DFT results

Task: estimate the PBEsol+D3 result for NaSbSr (P63/mmc, No. 194).
Answer: formation energy -0.84 eV/atom

Task: estimate the r2SCAN meta-GGA result for CaLa2PdO6 (P21/c).
Answer: root mean square displacement (RMSD) of Pd along the crystallographic a axis at 298 K 0.056 Å, root-mean-square displacement of palladium atoms along b at 298 K 0.055 Å, rms displacement of Pd along c at 298 K 0.056 Å, root mean square displacement (RMSD) of O along the crystallographic a axis at 298 K 0.090 Å, root-mean-square displacement of oxygen atoms along b at 298 K 0.089 Å and rms displacement of O along c at 298 K 0.092 Å

Task: estimate the r2SCAN meta-GGA result for CaN4WZn2 (Pmn21, No. 31) (T = 300 K).
Answer: median phonon MFP for thermal transport 91 nm, median group speed of heat-conducting phonon modes 2.8 km s⁻¹ and median lifetime of heat-carrying phonons 28 ps

Task: estimate the AFQMC on cohesion (against r2SCAN+rVV10) result for Li2BeGeO4 (I-4).
Answer: auxiliary-field quantum Monte Carlo correction to the cohesive energy -0.06 eV/atom

Task: estimate the r2SCAN meta-GGA result for La3AuAl3Sn2 (P-62m).
Answer: interband ε2 at 3 eV 17 and interband ε2 at 5 eV 6.3

Q: What does r2SCAN+rVV10 give for amorphous (Al2O3)0.724(HfO2)0.276 (remark: a learned potential made the glass; this method failed its lab check; its conductivities tend to be low)?
A: The Allen–Feldman κ at 600 K is 1.49 W m⁻¹ K⁻¹.

Q: What does r2SCAN+D3(BJ) give for a neutral Zn vacancy in Y4ZnN3 (P63/mmc) (48-atom cell)?
A: The density of states within about 0.4 eV of the Fermi energy is 0.383 states/eV per atom.

Task: estimate the G₀W₀@r2SCAN result for Cs3Sb2Br9 (P-3m1) (on the r2SCAN+rVV10 structure).
Answer: calculated min. direct gap 3.18 eV
When Cs3Sb2Br9 (P-3m1) is measured, the optical gap is 2.3 eV (trigonal).

Q: What does r2SCAN + spin-orbit coupling give for O2PtRb2 (I4/mmm, No. 139) (remark: may be wrong, to judge by measurements)?
A: The magnetocrystalline anisotropy constant is -54.2 MJ/m³ and the E_MAE is -41 meV per magnetic atom.

Q: What does r2SCAN+rVV10 with HSE06 band edges give for a missing Ni atom (V_Ni) in O1-NiO2 (P-3m1, No. 164) (in equilibrium with the host's decomposition products) (remark: further charges may be stable)?
A: The defect formation energy at mid-gap is 4.52 eV.

Task: estimate the r2SCAN meta-GGA result for As2HfS2Zr (Imm2, No. 44).
Answer: 5d-projected local density of states at the Fermi level per eV per hafnium atom 0.29, 4d-projected local density of states at the Fermi level per eV per zirconium atom 0.34, 4s-projected local density of states at the Fermi level per eV per arsenic atom 0.006, 4p-projected local density of states at the Fermi level per eV per arsenic atom 0.15 and 3p-projected local density of states at the Fermi level per eV per sulfur atom 0.056

Task: estimate the r2SCAN meta-GGA result for the (0001) facet of C4OTi5 (R-3m, No. 166) (half a layer of O termination above Ti).
Answer: electron work function 4.47 eV

Q: What does r2SCAN+U give for Tl2MgVCl6 (P21/c)?
A: The net spin moment is 0.00 μ_B/atom.

Q: What does r2SCAN meta-GGA give for double perovskite GdO6RuSr2 (T = 300 K)?
A: The third-order anharmonic force in classically sampled thermal configurations as a percent of the harmonic force is 15, the percentage contribution of four-phonon processes to the scattering of heat-carrying phonons is 10 and the coherences' conductivity κC as a percentage of total lattice thermal conductivity is 13.

Task: estimate the r2SCAN+U+rVV10 result for Pb3TiO4 (P21/m) (no spin).
Answer: formation energy -1.91 eV/atom

Q: What does r2SCAN meta-GGA give for a C–Si defect pair (C_As–Si_As) in zinc-blende AsGa?
A: The E_bind for (C_As-Si_As)^{2-} formed from C_As^{-} + Si_As^{-} (positive if bound) is -0.27 eV.

Q: What does r2SCAN meta-GGA give for CuP3O9 (P212121)?
A: The electron DOS effective mass is 3.3 mₑ, the effective density of states in the conduction band at 300 K is 1.5e+20 cm^-3, the ΔE to next CB (same spin) is 0.00 eV, the hole effective mass is 13 mₑ, the hole DOS effective mass is 9.2 mₑ and the VB effective density of states at 300 K is 7e+20 cm^-3.

Q: What does r2SCAN with HSE06 band edges give for a missing Cu atom (V_Cu) in CuInSe3Zr (Cmcm, No. 63) (growth conditions most conducive to defect formation)?
A: The defect formation energy at mid-gap is 0.28 eV.

Q: What does r2SCAN meta-GGA give for ScCrMnC2 (C2/m)?
A: The Sc-site Vzz is 4.68 ×10²¹ V/m², the ηQ(Sc) is 0.08, the magnitude of CQ(Sc) is 24.9 MHz, the highest-frequency Sc NQR line is 5.33 MHz, the Cr-site Vzz is -5.25 ×10²¹ V/m² and the ηQ(Cr) is 0.96.

Q: What does r2SCAN meta-GGA give for LaRu4Sc5 (P4/mmm, No. 123)?
A: The avg. Bader vol. (La) is 35.9 Å3, the avg. Bader vol. (Sc) is 11.5 Å3 and the avg. Bader vol. (Ru) is 24.7 Å3.

Task: estimate the r2SCAN meta-GGA result for O8SnZr3 (P-43m, No. 215).
Answer: lowest optical-branch frequency at the BZ center (negative for an imaginary mode) 116.3 1/cm, mean κ_lat (T = 300 K) 4.284 W m⁻¹ K⁻¹ and Tr(κL)/3 at 300 K with zero isotopic mass variance 4.304 W m⁻¹ K⁻¹

Task: estimate the r2SCAN + spin-orbit coupling result for conduction electrons in AlTe (P63/mmc, No. 194) (remark: The undoped crystal's own electrons and holes change the coefficient by 10 μV/K or more up to 10¹⁸ per cm³ at 900 K, and the second set's often at heavier doping and lower temperature too. Those values hang on the gap, and on giving electrons and holes the same relaxation time. r2SCAN usually makes a gap too narrow. HSE06 gives these bands a gap of 1.38 eV).
Answer: thermoelectric power (TEP) at 600 K with doping of 1e+18 per cubic centimetre -640 μV/K, thermoelectric power (TEP) at 600 K with doping of 1e+19 per cubic centimetre -442 μV/K, thermoelectric power (TEP) at 600 K with doping of 1e+20 per cubic centimetre -249 μV/K and thermoelectric power (TEP) at 600 K with doping of 1e+21 per cubic centimetre -82 μV/K

Task: estimate the r2SCAN shifted to the HSE06 gap result for SrPtF6 (P-31c).
Answer: n⊥c (λ = 589 nm) 1.58 and refractive index at 589 nm for light polarized along c 1.60

Task: estimate the r2SCAN meta-GGA result for Sr5YIn6 (Immm).
Answer: 4d orbital population per Y atom (occupied states) 2.1, occupied Y 4d band centre relative to EF -1.99 eV, 5s orbital population per In atom (occupied states) 1.5, occupied In 5s band centre relative to EF -5.28 eV, 5p orbital population per In atom (occupied states) 2.6 and occupied In 5p band centre relative to EF -1.43 eV